Calculated properties

[r2SCAN+rVV10] ThNiTe [Pnma, orthorhombic]: unit cell volume (Z = 4) = 275.2 Å³
[DFT (LDA)] NiTiGe [Pnma, orthorhombic]: unit cell volume (12 atoms) = 157.8 Å³
[DFT-PBEsol] Cs6OTe2 [P-3m1, trigonal]: unit cell volume = 366.7 Å³, number of atoms in the cell = 9, volume per atom = 40.74 Å³
[DFT-r2SCAN] TiZnF6 [Fm-3m, cubic]: volume of the unit cell = 467.7 Å³, number of atoms in the cell = 32
[DFT-r2SCAN] SnRhNb [F-43m, cubic]: conventional cell volume = 234.4 Å³, number of formula units Z = 4
[DFT-PBEsol] ThOs2Si2 [I4/mmm]: cell volume (Z = 2) = 170.8 Å³, volume per atom = 17.08 Å³
[BEEF-vdW] Ca2MgRu2 [Immm]: unit cell volume = 224.9 Å³, number of atoms in the cell = 10, volume per atom = 22.49 Å³
[DFT-r2SCAN] InRh2Ti2 [P4/mbm, tetragonal]: conventional cell volume (10 atoms) = 163.2 Å³
[PET-MAD-S 1.6 (machine-learned potential)] Ba2AuCuAs2 [Amm2]: unit cell volume (12 atoms) = 316.9 Å³, volume per atom = 26.41 Å³
[DFT-HSE06] SrBaSe2O8 [R-3, rhombohedral]: unit cell volume (hexagonal axes, 36 atoms) = 580.4 Å³, volume per atom = 16.12 Å³
[DFT-PBEsol] AuCu5 [P-62m]: volume of the unit cell (Z = 1) = 74.22 Å³, volume per atom = 12.37 Å³
[LAK] MnPS3 [C2/m, monoclinic]: unit cell volume = 434.6 Å³, number of formula units Z = 4
[DFT-r2SCAN] NiTiY [P4/nmm, tetragonal]: unit cell volume (6 atoms) = 116.6 Å³
[DFT-PBEsol] CuRu [Cmmm, orthorhombic]: volume of the conventional unit cell = 51.16 Å³, number of atoms in the cell = 4
[DFT-r2SCAN] BiCo2O6 [P-31m, trigonal]: volume of the conventional unit cell (9 atoms) = 94.47 Å³
[DFT-r2SCAN] K3NaSeSCO3 [P1, triclinic]: cell volume V (20 atoms) = 441.6 Å³